Computed values

1. orthorhombic SnGeSi2O8 in Cmmm: PBE unit cell volume 228.7 Å³, number of formula units Z 2
2. monoclinic ordered Zn0.25Cd0.25Hg0.5S0.75Se0.25 in Pm: SevenNet-l3i5 (machine-learned potential) unit cell volume (8 atoms) 207.0 Å³, volume per atom 25.87 Å³
3. tetragonal Zr-Ta-In compound Zr3Ta3In2 in I4mm: HSE06 unit cell volume (16 atoms) 329.9 Å³, volume per atom 20.62 Å³
4. tetragonal Hf-Zn compound Hf2Zn in I4/mmm: PBEsol unit cell volume 114.3 Å³, number of formula units Z 2
5. trigonal sodium vanadium fluoride (NaV2F6) in P312: r2SCAN+U unit cell volume 116.5 Å³, number of formula units Z 1, volume per atom 12.95 Å³
6. tetragonal calcium silver sulfide (CaAg2S2) in I41/amd: HSE06 unit cell volume 440.3 Å³, number of formula units Z 4, volume per atom 22.02 Å³
7. rhombohedral CuSnAsSb in R3m: TM unit cell volume (hexagonal axes) 305.2 Å³, number of formula units Z 3, volume per atom 25.43 Å³
8. Y2Mo2O7 in Fd-3m: r2SCAN unit cell volume (Z = 8) 1085 Å³
9. rhombohedral SnBiSbTe4 in R3m: LDA unit cell volume (hexagonal axes, 21 atoms) 667.0 Å³
10. cubic thorium mercury carbide (Th3HgC) in Pm-3m: r2SCAN unit cell volume (Z = 1) 130.4 Å³
11. Zn2Cd3HgO6 in P1: r2SCAN unit cell volume (12 atoms) 177.5 Å³, volume per atom 14.79 Å³
12. dreyerite (bismuth orthovanadate): r2SCAN unit cell volume 343.6 Å³, number of atoms in the cell 24